Computed values

At the r²SCAN level, F5 Rb1 Rh1 (Imma) shows a formation energy of -2.2 eV per atom.

According to r2SCAN+U, Cu2 Ho2 O5 (Pna2_1) (remark: 4f levels left out) has an energy above hull of 20 meV/atom, a density of 7.69 g/cm³ and a net moment without 4f moments of 0.00 μB per formula unit.

At the r2SCAN+rVV10 with HSE06 band edges level, Al(100) on top of CaIn2P2(0001), lattice match 3 (remark: this method failed a lab check: a barrier's change between two metals on one substrate) shows an electron barrier of 0.967 eV and a hole barrier of 0.174 eV.

According to r²SCAN, Li3 N3 Pu1 (I4/mmm) has a magnetic moment of 0.1 μB per atom.

According to r²SCAN, MnPt2Cu5 (Pbam) has a plasma frequency of 4.98 eV, a rms Fermi velocity of 6.79 ×10⁵ m/s, a resistivity times mean free path of 14.5 ×10⁻¹⁶ Ω m², a lowest plasma frequency of 4.83 eV, a highest plasma frequency of 5.06 eV and a resistivity times mean free path along best axis of 12.7 ×10⁻¹⁶ Ω m².

According to HSE06, Br2 Ge1 Sc2 (R-3m) has a calculated band gap of 0.3 eV.

According to r2SCAN+rVV10, TlBa2SbS5 (Cmc21) has a nearest neighbours (Sb–S) of 2.46 Å, a nearest neighbours (Tl–S) of 2.49 Å and a nearest neighbours (Ba–S) of 3.13 Å.

According to r2SCAN+rVV10, F-43m ZnS(100) on R-3m SrCeN2(10-14) has a work of separation of 1.51 J/m², a shortest distance across of 1.95 Å and an interface dipole of 2.01 eV.